Simulation summary

At the r²SCAN+rVV10 level, Pt2Li5 in P4/mbm, tetragonal shows a volume of the conventional unit cell of 208.3 Å³ and a number of formula units Z of 2. At the PBE+D3 level, monoclinic lithium zirconium oxide shows a volume of the conventional unit cell of 238.3 Å³ and a number of atoms in the cell of 24. At the r2SCAN meta-GGA level, Ga2Al2ScN5 in R3m, rhombohedral shows a volume of the conventional unit cell (hexagonal axes) of 347.3 Å³ and a number of formula units Z of 3. At the r2SCAN meta-GGA level, Mn2B in P-62m shows a volume of the conventional unit cell of 86.40 Å³ and a number of atoms in the cell of 9. At the DFT (PBEsol) level, Al4PtCa in Cmcm, orthorhombic shows a volume of the conventional unit cell of 443.4 Å³, a number of atoms in the cell of 24 and a volume per atom of 18.48 Å³. According to revPBE+D3(BJ), K3Cl2Br in P-6m2, hexagonal has a volume of the conventional unit cell (Z = 1) of 199.6 Å³. At the MACE-MPA-0 (machine-learned potential) level, Al3Nb2Hf3 in P63/mcm, hexagonal shows a volume of the conventional unit cell (16 atoms) of 300.4 Å³ and a volume per atom of 18.78 Å³. According to r²SCAN+D3(BJ), Zr3Mg in I4/mmm, tetragonal has a volume of the conventional unit cell of 176.4 Å³ and a number of atoms in the cell of 8. According to r2SCAN meta-GGA, PtIrRaSe6 in P312, trigonal has a volume of the conventional unit cell of 268.0 Å³ and a number of formula units Z of 1. At the DFT (PBEsol) level, Al2Hg2CaBa in P-3m1, trigonal shows a volume of the conventional unit cell of 156.1 Å³ and a number of atoms in the cell of 6. At the MACE-MPA-0 (machine-learned potential) level, SrAs2O6 in P63/mcm shows a volume of the conventional unit cell (18 atoms) of 233.9 Å³. According to r2SCAN meta-GGA, Al6Ru5Ge in Immm, orthorhombic has a volume of the conventional unit cell of 324.5 Å³ and a number of atoms in the cell of 24.